First-principles data

Ca4SbPO (space group No. 107) was studied in r2SCAN (remark: signs depend on the cell's orientation), where its electronic contribution to the Pockels coefficient r13 equals 0.14 pm/V, its electronic contribution to the Pockels coefficient r33 equals -0.42 pm/V and its electronic contribution to the Pockels coefficient r51 equals 0.15 pm/V. Within r2SCAN, MgNi2RhC (space group P4/mmm) is found to have a volume per atom of 11.6 Å^3/atom.